{"formula": "AgAu6Sb", "sg": "Fmmm, No. 69", "xc": "r²SCAN", "density of electronic states at εF [per eV per atom]": 0.27}
{"formula": "Mg3Al2", "sg": "Cmmm, No. 65", "xc": "r²SCAN", "density of electronic states at εF [per eV per atom]": 0.40}
{"formula": "Sr3Pd3Ag", "sg": "Cmcm", "xc": "r²SCAN", "density of electronic states at εF [per eV per atom]": 0.39}
{"formula": "NbPdSe5", "sg": "Cmcm", "xc": "r²SCAN+rVV10", "density of electronic states at εF [per eV per atom]": 0.21}
{"formula": "LaYIn4", "sg": "F-43m", "xc": "r²SCAN", "density of electronic states at εF [per eV per atom]": 0.44}
{"formula": "CrPd5Ag2", "sg": "I4/mmm, No. 139", "xc": "r²SCAN", "density of electronic states at εF [per eV per atom]": 0.79}
{"formula": "ScHf2TiN4", "sg": "P2/m, No. 10", "xc": "r²SCAN", "density of electronic states at εF [per eV per atom]": 0.30}
{"formula": "WMo2Fe", "sg": "Cmmm, No. 65", "xc": "r²SCAN", "density of electronic states at εF [per eV per atom]": 0.51}
{"formula": "BaPt6B3", "sg": "P1, No. 1", "xc": "r²SCAN", "density of electronic states at εF [per eV per atom]": 0.26}
{"formula": "Nb2RuTe4", "sg": "C2/m", "xc": "r²SCAN", "density of electronic states at εF [per eV per atom]": 0.38}
{"formula": "half-Heusler lanthanum platinum bismuthide", "sg": "F-43m, No. 216", "xc": "r²SCAN+rVV10", "density of electronic states at εF [per eV per atom]": 0.005}
{"formula": "NaTiVTe4", "sg": "P1, No. 1", "xc": "r²SCAN+rVV10", "density of electronic states at εF [per eV per atom]": 0.33}
{"formula": "Ag4Au5Zn", "sg": "P4/mmm, No. 123", "xc": "r²SCAN", "density of electronic states at εF [per eV per atom]": 0.27}
{"formula": "Fe4Ni15Zn", "sg": "P4/mmm, No. 123", "xc": "r²SCAN", "density of electronic states at εF [per eV per atom]": 0.51}
{"formula": "Y4O", "sg": "Pm-3m, No. 221", "xc": "r²SCAN", "density of electronic states at εF [per eV per atom]": 0.77}
{"formula": "Y-124 (Y124)", "xc": "r²SCAN", "density of electronic states at εF [per eV per atom]": 0.15}
{"formula": "Ca6Ni2In", "sg": "Immm, No. 71", "xc": "r²SCAN", "density of electronic states at εF [per eV per atom]": 0.57}
{"formula": "V2MoTe6", "sg": "C2/m, No. 12", "xc": "r²SCAN+rVV10", "density of electronic states at εF [per eV per atom]": 0.18}
{"formula": "aluminum", "xc": "r²SCAN", "density of electronic states at εF [per eV per atom]": 0.37}
{"formula": "EuY2Te4", "sg": "P2/m", "xc": "r²SCAN+rVV10", "density of electronic states at εF [per eV per atom]": 0.16}
{"formula": "Fe2NiAl", "sg": "Immm", "xc": "r²SCAN", "density of electronic states at εF [per eV per atom]": 0.52}
{"formula": "YAu8Zn2", "sg": "C2/m, No. 12", "xc": "r²SCAN", "density of electronic states at εF [per eV per atom]": 0.21}
{"formula": "Hf3Ni2Cu", "sg": "Cmmm, No. 65", "xc": "r²SCAN", "density of electronic states at εF [per eV per atom]": 0.89}
{"formula": "La4BiSbS2", "sg": "P2/m, No. 10", "xc": "r²SCAN+rVV10", "density of electronic states at εF [per eV per atom]": 0.48}